BGaMn [Cmmm] was studied in PBEsol+DMFT, where its electronic specific heat coefficient equals 6.909 mJ/(mol K²).

La2Ni3Sb4Zn [P-4m2] was studied in r2SCAN meta-GGA, where its formation energy relative to the convex hull equals 82 meV per atom, its cohesive energy per atom equals 4.03 eV/atom, its Fermi-level density of states equals 0.38 per eV per atom, its bare Sommerfeld coefficient equals 9.0 mJ/(mol K²), its theoretical density equals 7.97 g/cm³ and its formation enthalpy with spin-orbit coupling equals -0.682 eV/atom.

Fe6In2PbSn3 [Imm2] was studied in PBEsol+DMFT (remark: not the ground state), where its electronic specific heat coefficient equals 434.3 mJ/(mol K²).

In experiments on NbTe2 (C2/m), the Sommerfeld coefficient is 3 mJ/(mol K²). Within PBEsol+DMFT, 1T-NbTe2 is found to have an electronic specific heat coefficient of 6.186 mJ/(mol K²).

Within PBEsol+DMFT, AgTi2Zr3 [P4/mmm] is found to have an electronic specific heat coefficient of 20.772 mJ/(mol K²).

Al2ScSi2 [P-3m1] was studied in PET-OMAD-S (machine-learned potential), where its lowest q = 0 optical phonon frequency ν_opt (minus sign if imaginary) equals 159.2 1/cm, its orientation-averaged linear thermal expansion coefficient α_L(300 K) equals 11.19 ppm/K, its Grüneisen parameter at 300 K equals 1.409, its constant-pressure heat capacity (Cp) at 300 K equals 110.30 J/(mol K) and its S_298.15 equals 122.70 J/(mol K).

Within r2SCAN meta-GGA, B2Co7Y3 [R-3m] is found to have a formation energy relative to the convex hull of 76 meV per atom, a cohesive energy per atom of 5.04 eV/atom, a Fermi-level density of states of 0.34 per eV per atom, a bare Sommerfeld coefficient of 9.6 mJ/(mol K²) and a theoretical density of 7.34 g/cm³.

Within r2SCAN meta-GGA, AsMn3N [I4/mcm] is found to have a formation energy relative to the convex hull of 29 meV per atom, a cohesive energy per atom of 3.95 eV/atom, a Fermi-level density of states of 0.09 per eV per atom, a bare Sommerfeld coefficient of 1.10 mJ/(mol K²) and a theoretical density of 6.15 g/cm³.

Within r2SCAN+U, CoNaO4P [P2_1/c] is found to have a heat capacity at 50 K and constant volume of 25.2 J/(mol K), a heat capacity at 100 K and constant volume of 58.1 J/(mol K), a heat capacity at 200 K and constant volume of 98.0 J/(mol K), a heat capacity at 298 K and constant volume of 121.8 J/(mol K), a heat capacity at 600 K and constant volume of 154.0 J/(mol K) and a heat capacity at 1000 K and constant volume of 165.9 J/(mol K).

Within r2SCAN meta-GGA, AuMgY [P-62m] is found to have a formation energy relative to the convex hull of 0.0 meV per atom, a cohesive energy per atom of 3.82 eV/atom, a Fermi-level density of states of 0.70 per eV per atom, a bare Sommerfeld coefficient of 4.95 mJ/(mol K²), a theoretical density of 7.58 g/cm³ and a formation enthalpy with spin-orbit coupling of -0.770 eV/atom.

BaCu4O4 [P4/nbm] was studied in r2SCAN meta-GGA, where its formation energy relative to the convex hull equals 66 meV per atom, its cohesive energy per atom equals 4.33 eV/atom, its Fermi-level density of states equals 0.41 per eV per atom, its bare Sommerfeld coefficient equals 8.64 mJ/(mol K²) and its theoretical density equals 5.68 g/cm³.

Within r2SCAN meta-GGA, Ir3Mg5 [Cmmm] is found to have a formation energy relative to the convex hull of 70 meV per atom, a cohesive energy per atom of 4.05 eV/atom, a Fermi-level density of states of 0.25 per eV per atom, a bare Sommerfeld coefficient of 4.80 mJ/(mol K²), a theoretical density of 9.28 g/cm³ and a formation enthalpy with spin-orbit coupling of -0.281 eV/atom.

antiperovskite CTlY3 was studied in r2SCAN meta-GGA, where its formation energy relative to the convex hull equals 0.0 meV per atom, its cohesive energy per atom equals 5.05 eV/atom, its Fermi-level density of states equals 0.06 per eV per atom, its bare Sommerfeld coefficient equals 0.65 mJ/(mol K²), its theoretical density equals 6.78 g/cm³ and its formation enthalpy with spin-orbit coupling equals -0.658 eV/atom.

Ti3NbC [C2/m] was studied in r2SCAN, harmonic, at constant volume, where its isochoric heat capacity at 298 K from r2SCAN harmonic lattice dynamics equals 105.5 J/(mol K).

Within PBEsol+DMFT, Ge2HfNb2Ta [I4mm] is found to have an electronic specific heat coefficient of 5.862 mJ/(mol K²).

Within r2SCAN meta-GGA, CaRh4Zr [F-43m] is found to have a formation energy relative to the convex hull of 91 meV per atom, a cohesive energy per atom of 5.47 eV/atom, a Fermi-level density of states of 0.52 per eV per atom, a bare Sommerfeld coefficient of 7.38 mJ/(mol K²) and a theoretical density of 8.94 g/cm³.